Simulation summary

Q: What does the RPA on formation and cohesion (on r2SCAN's orbitals) give for Mg6Se5S [C2/m, monoclinic]?
A: The cohesive energy by the RPA is 3.46 eV per atom and the formation energy by the RPA is -1.56 eV per atom.

Q: What does the RPA on formation and cohesion (on r2SCAN's orbitals) give for Sc4PdZn3 [P4/mmm, tetragonal]?
A: The cohesive energy by the RPA is 3.34 eV per atom and the formation energy by the RPA is -0.51 eV per atom.

Q: What does the RPA on formation and cohesion (on r2SCAN's orbitals) give for Mg2Cu3Zn [P63/mmc]?
A: The cohesive energy by the RPA is 2.43 eV per atom and the formation energy by the RPA is -0.16 eV per atom.

Q: What does the RPA on formation and cohesion (on r2SCAN's orbitals) give for ScCu4Sn [F-43m, cubic]?
A: The cohesive energy by the RPA is 3.61 eV per atom.